Simulation summary

optB88-vdW run on RhAgIr6 [P4/mmm] finished: unit cell volume (Z = 1) = 119.1 Å³
DFT (LDA) run on CdGeN2 [I-4m2] finished: unit cell volume = 153.6 Å³, number of atoms in the cell = 8
DFT-PBEsol run on tetragonal trimolybdenum phosphide (Mo₃P) [I4̄2m] finished: unit cell volume = 455.6 Å³, number of atoms in the cell = 32, volume per atom = 14.24 Å³
mBEEF run on AgInSiTe4 [I-4] finished: unit cell volume (14 atoms) = 464.5 Å³, volume per atom = 33.18 Å³
r2SCAN+SOC run on cubic Tl₃VSe₄ (thallium vanadium selenide) [I4̄3m] finished: unit cell volume (16 atoms) = 475.3 Å³
PET-MAD-S 1.6 (machine-learned potential) run on monoclinic GaAlBNAs₂ [Cm] finished: unit cell volume = 379.2 Å³, number of atoms in the cell = 24, volume per atom = 15.80 Å³
r2SCAN+rVV10 run on monoclinic Na₃Tm₂BiSe₆ (sodium thulium bismuth selenide) [C2/m] finished: unit cell volume (24 atoms) = 601.2 Å³
revTPSS run on tetragonal HfSnO₄ (hafnium tin oxide) [P4̄m2] finished: unit cell volume (Z = 1) = 67.52 Å³, volume per atom = 11.25 Å³
DFT-PBE run on tetragonal Hf₃TiS₈ (hafnium titanium sulfide) [P4̄m2] finished: unit cell volume (12 atoms) = 239.2 Å³, volume per atom = 19.93 Å³
PET-MAD-S 1.6 (machine-learned potential) run on SnPb3 [I-42d] finished: unit cell volume = 502.5 Å³, number of atoms in the cell = 16
DFT-PBE run on rock-salt cesium iodide finished: unit cell volume (Z = 4) = 483.4 Å³
hybrid DFT (HSE06) run on triclinic LiCd₂GaSe₃S [P1] finished: unit cell volume = 405.7 Å³, number of atoms in the cell = 16